According to r2SCAN, Ra₂ZnIrO₆ in Fm3̄m, no. 225 has a conventional cell volume of 554.4 Å³ and a number of formula units Z of 4.
At the r²SCAN+rVV10 level, Hf₃TeS₅ in P31m, no. 157 shows a cell volume (9 atoms) of 219.9 Å³.
According to PBE+D3(BJ), demicheleite-(Br) (BiSBr) in Pnma, no. 62 has a volume of the conventional unit cell (12 atoms) of 321.7 Å³ and a volume per atom of 26.80 Å³.
At the r²SCAN+D3 level, beryllonite (NaBePO₄) shows a conventional cell volume (84 atoms) of 879.5 Å³ and a volume per atom of 10.47 Å³.